First-principles data

r2SCAN+D3(BJ) run on chlorothiazide (C₇H₆ClN₃O₄S₂) [P1], +1% biaxial strain in the (001) plane (remark: doubtful) finished: orientationally averaged effective hole mass (harmonic average) = 5.503 mₑ
PBEsol run on Al1 Cu1 Mg1 Se3 [Cm] (remark: doubtful) finished: orientationally averaged effective hole mass (harmonic average) = 0.802 mₑ
AM05 run on Cs2SbO3F [I4mm] finished: orientationally averaged effective hole mass (harmonic average) = 1.486 mₑ
r²SCAN run on O4 Si1 Ti1 [I4₁/a], +4.5% uniaxial strain along [110] (remark: doubtful) finished: orientationally averaged effective hole mass (harmonic average) = 1.376 mₑ
r2SCAN+D4 run on thiourea (CH4N2S) [Pnma], at 2 GPa (remark: doubtful) finished: orientationally averaged effective hole mass (harmonic average) = 1.100 mₑ
rev-vdW-DF2 run on CdI2-type SiS₂ [P-3m1], +2.25% shear strain between [0001] and [11-20] (remark: doubtful) finished: orientationally averaged effective hole mass (harmonic average) = 0.568 mₑ
r²SCAN run on InGa4As5 [I-4] finished: orientationally averaged effective hole mass (harmonic average) = 0.101 mₑ
MGGAC run on ordered PbHf₀.₅Ti₀.₅O₃ [P4/mmm] finished: orientationally averaged effective hole mass (harmonic average) = 0.449 mₑ